calcium titanium tin oxide CaTi2SnO6 [Amm2], holes / HSE06+SOC / largest ratio of power factor to scattering time at room temperature: 7.7 ×10¹⁰ W/(m K² s) / largest ratio of power factor to scattering time at 600 K: 18 ×10¹⁰ W/(m K² s) / largest ratio of power factor to scattering time at 900 K: 27 ×10¹⁰ W/(m K² s)
CsCd(NO2)3 [R3], electrons / r²SCAN+SOC (remark: The electrons are so heavy that they may hop rather than move in bands, which the calculation assumes) / largest ratio of power factor to scattering time at room temperature: 8.7 ×10¹⁰ W/(m K² s) / largest ratio of power factor to scattering time at 600 K: 7.7 ×10¹⁰ W/(m K² s) / largest ratio of power factor to scattering time at 900 K: 6.2 ×10¹⁰ W/(m K² s)
MgZn3F8 [Cm], electrons / HSE06+SOC / largest ratio of power factor to scattering time at room temperature: 3.0 ×10¹⁰ W/(m K² s) / largest ratio of power factor to scattering time at 600 K: 8.5 ×10¹⁰ W/(m K² s) / largest ratio of power factor to scattering time at 900 K: 15 ×10¹⁰ W/(m K² s)
barium zinc antimonide BaZn2Sb2 [Pnma], holes / r²SCAN+SOC (remark: The undoped crystal's own electrons and holes change the coefficient by 10 μV/K or more up to 10¹⁹ per cm³ at 300 K, up to 10²⁰ at 600 K and up to 10²⁰ at 900 K, and the second set's often at heavier doping and lower temperature too. Those values, of which some even have their sign reversed, hang on the overlap, and on giving electrons and holes the same relaxation time. r2SCAN can close a real gap. HSE06 gives these bands a gap of 0.05 eV) / largest ratio of power factor to scattering time at room temperature: 3.4 ×10¹⁰ W/(m K² s) / largest ratio of power factor to scattering time at 600 K: 11 ×10¹⁰ W/(m K² s) / largest ratio of power factor to scattering time at 900 K: 19 ×10¹⁰ W/(m K² s)
Sc3TaO7 [C2221], electrons / HSE06+SOC / largest ratio of power factor to scattering time at room temperature: 9.2 ×10¹⁰ W/(m K² s) / largest ratio of power factor to scattering time at 600 K: 18 ×10¹⁰ W/(m K² s) / largest ratio of power factor to scattering time at 900 K: 21 ×10¹⁰ W/(m K² s)
barium tungsten oxide Ba3WO6 [C2/m], electrons / r²SCAN+SOC / largest ratio of power factor to scattering time at room temperature with a thermopower of at least 100 μV/K in magnitude: 5.5 ×10¹⁰ W/(m K² s)
Li2TeO4 [P4122], holes / HSE06+SOC (remark: The holes are so heavy that they may hop rather than move in bands, which the calculation assumes) / largest ratio of power factor to scattering time at 600 K: 9.2 ×10¹⁰ W/(m K² s)
shandite Co3InSnS2, holes / HSE06+SOC / largest ratio of power factor to scattering time at room temperature: 11 ×10¹⁰ W/(m K² s) / largest ratio of power factor to scattering time at 600 K: 34 ×10¹⁰ W/(m K² s) / largest ratio of power factor to scattering time at 900 K: 62 ×10¹⁰ W/(m K² s)
calcium platinum oxide Ca6PtO8 [Fm-3m], holes / HSE06+SOC / largest ratio of power factor to scattering time at room temperature: 13 ×10¹⁰ W/(m K² s) / largest ratio of power factor to scattering time at 600 K: 14 ×10¹⁰ W/(m K² s) / largest ratio of power factor to scattering time at 900 K: 12 ×10¹⁰ W/(m K² s)
Hg2SO4 [P2/c], holes / HSE06+SOC / largest ratio of power factor to scattering time at room temperature: 3.3 ×10¹⁰ W/(m K² s) / largest ratio of power factor to scattering time at 600 K: 8.9 ×10¹⁰ W/(m K² s) / largest ratio of power factor to scattering time at 900 K: 15 ×10¹⁰ W/(m K² s)
GaGeAsSe [P3m1], holes / HSE06+SOC / largest ratio of power factor to scattering time at room temperature: 4.5 ×10¹⁰ W/(m K² s) / largest ratio of power factor to scattering time at 600 K: 12 ×10¹⁰ W/(m K² s) / largest ratio of power factor to scattering time at 900 K: 21 ×10¹⁰ W/(m K² s)
CuAsO3 [R-3], electrons / r²SCAN+SOC (remark: The undoped crystal's own electrons and holes change the coefficient by 10 μV/K or more up to 10²⁰ per cm³ at 300 K, up to 10²⁰ at 600 K and up to 10²⁰ at 900 K, and the second set's often at heavier doping and lower temperature too. Those values hang on the overlap, and on giving electrons and holes the same relaxation time. r2SCAN can close a real gap. HSE06 gives these bands a gap of 0.80 eV) / largest ratio of power factor to scattering time at room temperature: 2.7 ×10¹⁰ W/(m K² s) / largest ratio of power factor to scattering time at 600 K: 6.5 ×10¹⁰ W/(m K² s) / largest ratio of power factor to scattering time at 900 K: 11 ×10¹⁰ W/(m K² s)
ordered In0.5Al0.5As [R3m], holes / HSE06+SOC / largest ratio of power factor to scattering time at room temperature with a thermopower of at least 100 μV/K in magnitude: 4.5 ×10¹⁰ W/(m K² s) / largest ratio of power factor to scattering time at 600 K with a thermopower of at least 100 μV/K in magnitude: 20 ×10¹⁰ W/(m K² s)
Bi2AsS2 [C2/m], holes / HSE06+SOC / largest ratio of power factor to scattering time at room temperature: 3.0 ×10¹⁰ W/(m K² s) / largest ratio of power factor to scattering time at 600 K: 5.9 ×10¹⁰ W/(m K² s) / largest ratio of power factor to scattering time at 900 K: 7.9 ×10¹⁰ W/(m K² s)
double perovskite Cs2NaScF6, electrons / HSE06+SOC (remark: The electrons are so heavy that they may hop rather than move in bands, which the calculation assumes) / largest ratio of power factor to scattering time at room temperature: 11 ×10¹⁰ W/(m K² s) / largest ratio of power factor to scattering time at 600 K: 8.3 ×10¹⁰ W/(m K² s) / largest ratio of power factor to scattering time at 900 K: 6.6 ×10¹⁰ W/(m K² s)
Na2ZnGe [Cmcm], electrons / r²SCAN+SOC (remark: The undoped crystal's own electrons and holes change the coefficient by 10 μV/K or more up to 10²⁰ per cm³ at 300 K, up to 10²⁰ at 600 K and up to 10²⁰ at 900 K, and the second set's often at heavier doping and lower temperature too. Those values hang on the overlap, and on giving electrons and holes the same relaxation time. r2SCAN can close a real gap. HSE06 gives these bands no gap) / largest ratio of power factor to scattering time at room temperature: 7.9 ×10¹⁰ W/(m K² s) / largest ratio of power factor to scattering time at 600 K: 23 ×10¹⁰ W/(m K² s) / largest ratio of power factor to scattering time at 900 K: 37 ×10¹⁰ W/(m K² s)
Al2GeTe4 [I-4], electrons / r²SCAN+SOC (remark: The undoped crystal's own electrons and holes change the coefficient by 10 μV/K or more up to 10¹⁸ per cm³ at 600 K and up to 10¹⁹ at 900 K, and the second set's often at heavier doping and lower temperature too. Those values hang on the gap, and on giving electrons and holes the same relaxation time. r2SCAN usually makes a gap too narrow. HSE06 gives these bands a gap of 0.88 eV) / largest ratio of power factor to scattering time at room temperature with a thermopower of at least 100 μV/K in magnitude: 6.0 ×10¹⁰ W/(m K² s) / largest ratio of power factor to scattering time at 600 K with a thermopower of at least 100 μV/K in magnitude: 20 ×10¹⁰ W/(m K² s)
TiO2(B) [C2/m], holes / r²SCAN+SOC (remark: The holes are so heavy that they may hop rather than move in bands, which the calculation assumes) / largest ratio of power factor to scattering time at room temperature: 16 ×10¹⁰ W/(m K² s) / largest ratio of power factor to scattering time at 600 K: 25 ×10¹⁰ W/(m K² s) / largest ratio of power factor to scattering time at 900 K: 26 ×10¹⁰ W/(m K² s)
potassium barium molybdenum oxide K2BaMo2O8 [R-3m], holes / r²SCAN+SOC (remark: The holes are so heavy that they may hop rather than move in bands, which the calculation assumes) / largest ratio of power factor to scattering time at room temperature: 8.7 ×10¹⁰ W/(m K² s) / largest ratio of power factor to scattering time at 600 K: 13 ×10¹⁰ W/(m K² s) / largest ratio of power factor to scattering time at 900 K: 13 ×10¹⁰ W/(m K² s)
AgSn2TeS3 [R-3m], electrons / r²SCAN+SOC (remark: The undoped crystal's own electrons and holes change the coefficient by 10 μV/K or more up to 10¹⁹ per cm³ at 300 K, up to 10²⁰ at 600 K and up to 10²⁰ at 900 K, and the second set's often at heavier doping and lower temperature too. Those values hang on the gap, and on giving electrons and holes the same relaxation time. r2SCAN usually makes a gap too narrow. HSE06 gives these bands a gap of 0.49 eV) / largest ratio of power factor to scattering time at room temperature: 12 ×10¹⁰ W/(m K² s) / largest ratio of power factor to scattering time at 600 K: 27 ×10¹⁰ W/(m K² s) / largest ratio of power factor to scattering time at 900 K: 41 ×10¹⁰ W/(m K² s)
LiB13C2 [Imma], electrons / r²SCAN+SOC / largest ratio of power factor to scattering time at room temperature: 11 ×10¹⁰ W/(m K² s) / largest ratio of power factor to scattering time at 600 K: 32 ×10¹⁰ W/(m K² s) / largest ratio of power factor to scattering time at 900 K: 55 ×10¹⁰ W/(m K² s)
ScAlO3 perovskite [Pnma], electrons / HSE06+SOC / largest ratio of power factor to scattering time at room temperature: 15 ×10¹⁰ W/(m K² s) / largest ratio of power factor to scattering time at 600 K: 24 ×10¹⁰ W/(m K² s) / largest ratio of power factor to scattering time at 900 K: 27 ×10¹⁰ W/(m K² s)
In2Ga3As3S3 [Pmm2], holes / HSE06+SOC / largest ratio of power factor to scattering time at 600 K with a thermopower of at least 100 μV/K in magnitude: 9.5 ×10¹⁰ W/(m K² s)
tetragonal Y2Ge2O7, electrons / r²SCAN+SOC / largest ratio of power factor to scattering time at room temperature: 2.9 ×10¹⁰ W/(m K² s) / largest ratio of power factor to scattering time at 600 K: 8.0 ×10¹⁰ W/(m K² s) / largest ratio of power factor to scattering time at 900 K: 14 ×10¹⁰ W/(m K² s)
GeOSe [P21/c], holes / HSE06+SOC / largest ratio of power factor to scattering time at room temperature: 6.6 ×10¹⁰ W/(m K² s) / largest ratio of power factor to scattering time at 600 K: 11 ×10¹⁰ W/(m K² s) / largest ratio of power factor to scattering time at 900 K: 14 ×10¹⁰ W/(m K² s)
LaZnPO [P4/nmm], holes / r²SCAN+SOC (remark: The undoped crystal's own electrons and holes change the coefficient by 10 μV/K or more up to 10¹⁸ per cm³ at 900 K, and the second set's often at heavier doping and lower temperature too. Those values hang on the gap, and on giving electrons and holes the same relaxation time. r2SCAN usually makes a gap too narrow. HSE06 gives these bands a gap of 1.40 eV) / largest ratio of power factor to scattering time at room temperature: 14 ×10¹⁰ W/(m K² s) / largest ratio of power factor to scattering time at 600 K: 32 ×10¹⁰ W/(m K² s) / largest ratio of power factor to scattering time at 900 K: 49 ×10¹⁰ W/(m K² s)
triclinic CaSi2O5, holes / r²SCAN+SOC / largest ratio of power factor to scattering time at room temperature: 8.0 ×10¹⁰ W/(m K² s) / largest ratio of power factor to scattering time at 600 K: 11 ×10¹⁰ W/(m K² s) / largest ratio of power factor to scattering time at 900 K: 12 ×10¹⁰ W/(m K² s)
barium calcium arsenide BaCa2As2 [P-3m1], holes / HSE06+SOC / largest ratio of power factor to scattering time at room temperature: 12 ×10¹⁰ W/(m K² s) / largest ratio of power factor to scattering time at 600 K: 24 ×10¹⁰ W/(m K² s) / largest ratio of power factor to scattering time at 900 K: 28 ×10¹⁰ W/(m K² s)
GeP2S6 [R3], holes / HSE06+SOC / largest ratio of power factor to scattering time at room temperature: 36 ×10¹⁰ W/(m K² s) / largest ratio of power factor to scattering time at 600 K: 54 ×10¹⁰ W/(m K² s) / largest ratio of power factor to scattering time at 900 K: 59 ×10¹⁰ W/(m K² s)
thallium tin fluoride Tl2SnF6 [P-3m1], holes / r²SCAN+SOC / largest ratio of power factor to scattering time at room temperature: 45 ×10¹⁰ W/(m K² s) / largest ratio of power factor to scattering time at 600 K: 59 ×10¹⁰ W/(m K² s) / largest ratio of power factor to scattering time at 900 K: 64 ×10¹⁰ W/(m K² s)
K-Mg-Sn compound K2Mg5Sn3 [I4/mmm], electrons / r²SCAN+SOC (remark: The undoped crystal's own electrons and holes change the coefficient by 10 μV/K or more up to 10²⁰ per cm³ at 300 K, up to 10²¹ at 600 K and up to 10²¹ at 900 K, and the second set's often at heavier doping and lower temperature too. Those values hang on the overlap, and on giving electrons and holes the same relaxation time. r2SCAN can close a real gap. HSE06 gives these bands no gap) / largest ratio of power factor to scattering time at room temperature: 13 ×10¹⁰ W/(m K² s) / largest ratio of power factor to scattering time at 600 K: 34 ×10¹⁰ W/(m K² s) / largest ratio of power factor to scattering time at 900 K: 52 ×10¹⁰ W/(m K² s)
CsSb2S4 [P-1], electrons / HSE06+SOC / largest ratio of power factor to scattering time at room temperature: 5.9 ×10¹⁰ W/(m K² s) / largest ratio of power factor to scattering time at 600 K: 14 ×10¹⁰ W/(m K² s) / largest ratio of power factor to scattering time at 900 K: 21 ×10¹⁰ W/(m K² s)